Simulation summary

Calculations on CaY2CuAu2In3 (space group Amm2) with r²SCAN yield a bulk modulus K of 79 GPa.